Computed values

Crystal; Space group; Functional; Remark; Result
Hg2ZnAu2Y2; P1; r²SCAN; -; "unit cell volume 151.1 Å³; number of atoms in the cell 7; volume per atom 21.59 Å³"
BiPTa2O4Te4; Cm; GGA-PBEsol; -; unit cell volume (Z = 2) 543.3 Å³
BaSi; Cmcm; GGA-PBE; -; "unit cell volume (Z = 4) 254.5 Å³; volume per atom 31.82 Å³"
AgGa; P-6m2; r²SCAN; -; "unit cell volume (Z = 1) 33.92 Å³; volume per atom 16.96 Å³"
Au2AgIn; I4/mmm; rSCAN; -; unit cell volume (8 atoms) 147.7 Å³
CrTeBr; C2/m; r²SCAN+rVV10; -; unit cell volume (12 atoms) 320.6 Å³
Mn5AgAs2; I4/mcm; r²SCAN+rVV10; -; "unit cell volume 513.0 Å³; number of atoms in the cell 32; volume per atom 16.03 Å³"
Ta2Sn; Cmcm; r²SCAN; -; "unit cell volume 226.2 Å³; number of atoms in the cell 12"
NiSeTe; P213; PET-OMat-S (machine-learned potential); -; unit cell volume (12 atoms) 235.1 Å³
SnCoFe6; R-3m; r²SCAN; -; "unit cell volume (hexagonal axes) 304.3 Å³; number of formula units Z 3"
PbSb2O6-type CaSb2O6; P-31m; HSE; -; unit cell volume (9 atoms) 120.6 Å³
ordered Sb2Se1.5Te1.5; C2/m; GGA-PBEsol; -; unit cell volume (20 atoms) 578.3 Å³
Ca3ZnGa2; Cmmm; r²SCAN; -; "unit cell volume 291.8 Å³; number of atoms in the cell 12"
InRb2Br5; P4/mmm; HSE; -; unit cell volume (Z = 1) 322.8 Å³
NiCo2Sb3; P63/mcm; r²SCAN; -; unit cell volume (12 atoms) 201.2 Å³
Ca4CuGa3; Pmm2; r²SCANh; -; "unit cell volume 205.4 Å³; number of formula units Z 1; volume per atom 25.68 Å³"
Al2MgP2; P63/mmc; LDA; -; "unit cell volume 190.1 Å³; number of formula units Z 2"
CuLuBaS3; Cmcm; GGA-PBEsol; -; "unit cell volume 516.1 Å³; number of atoms in the cell 24"
AuPdZrYBa; Pmmn; r²SCAN; -; "unit cell volume 1100 Å³; number of formula units Z 8; volume per atom 27.51 Å³"
In2Ge3Se2Cl2; Cm; r²SCAN+rVV10; -; "unit cell volume 485.8 Å³; number of atoms in the cell 18; volume per atom 26.99 Å³"
ordered Al0.5Ga0.5Sb; P-4m2; GGA-PBEsol; -; "unit cell volume 115.8 Å³; number of atoms in the cell 4; volume per atom 28.95 Å³"
TiZrLaLiO6; P2/m; GGA-PBE; -; "unit cell volume 126.6 Å³; number of atoms in the cell 10; volume per atom 12.66 Å³"
LiB6C; Amm2; r²SCAN+rVV10; -; "unit cell volume (Z = 4) 237.1 Å³; volume per atom 7.410 Å³"
BiSF; P3m1; HSE06+D3; doubtful: it relaxed to a cell whose proportions differ from the given one's by over 8%; unit cell volume (Z = 1) 64.28 Å³